First-principles data

Q: What does DFT (r2SCAN) give for LaTa2Ge2 [No. 139]?
A: The unit cell volume is 207.1 Å³, the number of atoms in the cell is 10 and the volume per atom is 20.71 Å³.

Q: What does DFT (r2SCAN) give for AuAlS2 [No. 194]?
A: The volume of the conventional unit cell (Z = 2) is 155.1 Å³.